Computed values

H$_5$O$_7$InP$_2$ (P6$_3$mc, hexagonal) | r²SCAN | powder SHG coefficient: 0.34 pm/V | max. d$_{SHG}$ (all polarizations parallel): 0.40 pm/V | Miller's delta: 0.085 pm/V
Cr2(SO4)3 (P21/c) | HSE | theoretical electronic band gap: 4.75 eV
V$_3$Zn$_2$O$_8$ (C2/m, monoclinic) | r2SCAN+U | principal component of the electric field gradient at the zinc site: 2.28 ×10²¹ V/m² | EFG asymmetry (Zn): 0.43 | magnitude of the Zn quadrupole coupling constant: 6.72 MHz | highest zero-field quadrupole resonance frequency of the Zn nuclei: 1.95 MHz
Al2GeS (I-42d), (110) surface, 7.9 Å film | GGA-PBEsol | surface ionization energy: 5.00 eV
Mg3TaSe4 (Cmmm) | r²SCAN | D$_{calc}$: 5.998 g/cm^3 | average distance from each atom to its closest neighbor: 2.688 angstrom | unit-cell parameter a: 7.881 angstrom | unit-cell parameter b: 10.92 angstrom | unit cell dimension c: 3.665 angstrom | average of the 6 shortest interatomic distances from the Se site: 2.704 angstrom
Ag3In2 (C2/m) | r²SCAN | formation energy from the elements: 0.03 eV per atom
bismuth oxyselenide (C2/c, monoclinic) | r2SCAN + SOC (remark: The undoped crystal's own electrons and holes change the coefficient by 10 μV/K or more up to 10¹⁸ per cm³ at 900 K, and the second set's often at heavier doping and lower temperature too. Those values hang on the gap, and on giving electrons and holes the same relaxation time. r2SCAN usually makes a gap too narrow. HSE06 gives these bands a gap of 1.41 eV) | undoped electrical conductivity over relaxation time at 600 K: 0.00028 ×10¹⁸ per Ω m s | undoped electrical conductivity over relaxation time at 900 K: 0.018 ×10¹⁸ per Ω m s
Mn$_5$Co$_3$O$_{16}$ (Cm, monoclinic) | HSE | magnitude of the largest Mn magnetic moment within atomic spheres: 2.68 Bohr magnetons | magnitude of the largest Co magnetic moment within atomic spheres: 0.93 Bohr magnetons | magnitude of the largest O magnetic moment within atomic spheres: 0.11 Bohr magnetons
Sc$_4$SiPS$_2$ (F222, orthorhombic) | r²SCAN | theoretical electronic band gap: 0.00 eV
NH$_4$CsF$_2$ (Pnma, orthorhombic), interstitial cesium (Cs$_\text{i}$), equilibrated with the crystal's decomposition phases | r2SCAN with HSE06 band edges | midgap formation energy: 1.01 eV
lanthanum fluorocarbonate (P$\bar{6}$2m, hexagonal), oxygen vacancy (V$_\text{O}$), 3g site at (0.42, 0, 0.5) | r2SCAN with HSE06 band edges (remark: The perfect crystal gains by a distortion that a defect or a carrier set off in another calculation, so it is probably unstable at 0 K, and these numbers are for the undistorted form) | (2+/+) thermodynamic transition level above the valence band edge: 2.58 eV | (2+/+) thermodynamic transition level below the conduction band edge: 4.25 eV | (+/0) thermodynamic transition level above the valence band edge: 2.77 eV | (+/0) thermodynamic transition level below the conduction band edge: 4.06 eV | (0/−) thermodynamic transition level above the valence band edge: 5.58 eV | (0/−) thermodynamic transition level below the conduction band edge: 1.26 eV
Zn$_3$PtNi$_2$Zr$_3$ (P$\bar{6}$2m, hexagonal) | r²SCAN | maximum ρλ over the transport axes: 18.1 ×10⁻¹⁶ Ω m²
zirconium triiodide (P6$_3$/mcm, hexagonal) | PBEsol + SOC | relative increase in electrical resistivity with temperature at 300 K: 0.34 % per K | resistivity ρ at T = 77 K: 47 μΩ·cm | resistivity of a 8 nm nanowire along the most favorable of the three axes at 300 K: 110 μΩ·cm | current-weighted MFP at 300 K: 2.4 nm | Drude scattering time τ at 300 K: 4.7 fs | electronic thermal conductivity from the Wiedemann–Franz law at 300 K: 3.5 W/(m K)
C$_{16}$H$_{48}$Si$_8$ (P$\bar{1}$, triclinic) | r2SCAN+rVV10 | m$_e$*: 12.00 m_0
AlMnCrV (F$\bar{4}$3m, cubic) | r²SCAN | absorptive part of the interband relative permittivity at 0.5 eV: 43 | absorptive part of the interband relative permittivity at 0.75 eV: 25 | absorptive part of the interband relative permittivity at 1 eV: 31 | absorptive part of the interband relative permittivity at 1.25 eV: 36 | absorptive part of the interband relative permittivity at 1.5 eV: 30 | absorptive part of the interband relative permittivity at 2 eV: 18
CuAgZn4Al2Se8 (Cm) | r²SCAN | formation energy from the elements: -0.75 eV per atom
monoclinic HfO2 (P21/c), In on Hf's site next to S on O's site | PBE0 (remark: In_Hf–S_O(+7) may not be converged; In_Hf–S_O(+5) can rearrange into a lower defect; In_Hf–S_O(+5) may not be converged; a level of In_Hf–S_O may be missing) | (7+/5+) thermodynamic transition level above the valence band edge: 0.78 eV
MgAu4Zn2Al (R-3m) | r²SCAN | L*: 89 | CIELAB a* (+ red, − green): 0.00 | yellowness (b*): -5 | CIELAB chroma C*: 5
Li3ScAs2 (P-3m1) | r²SCAN | formation energy from the elements: -1.05 eV per atom
Co$_2$ScB$_2$ (I4/mmm, tetragonal) | r²SCAN | D$_{calc}$: 6.07 g/cm^3 | energy above the convex hull of competing phases: -12 meV atom⁻¹ | cohesive energy: 5.73 eV per atom | total DOS at the Fermi energy: 0.36 per eV per atom
SrZnSn(PO4)2 (P-1), O vacancy, site 2i at 0.17 0.49 0.39, in the growth that favours it most | r2SCAN with HSE06 band edges (remark: further charges may be stable) | midgap formation energy: 1.87 eV
Pt$_2$Ta (Immm, orthorhombic), sheared by +2.4% between the [100] and [010] axes | r²SCAN | average distance from each atom to its closest neighbor: 2.767 angstrom | shortest bond length from Pt to its first coordination sphere: 2.767 angstrom | distance from Pt to its farthest first-shell neighbor: 2.873 angstrom
PbSe (I4/mmm) | HSE | theoretical minimum direct band gap: 1.67 eV | bandgap calculated with spin–orbit coupling (SOC): 0.85 eV | theoretical lowest direct bandgap including spin-orbit interaction: 1.15 eV [experiment: PbSe (halite, Fm-3m): band gap 0.26 eV (298 K); PbSe (rocksalt, Fm-3m): smallest direct gap 0.29 eV (300 K)]
(10$\bar{1}$0) Ba$_3$CoC$_3$N$_3$ surface (P6$_3$/m, hexagonal), N termination above Ba, from the bulk band edges | r²SCAN | surface ionization energy: 1.89 eV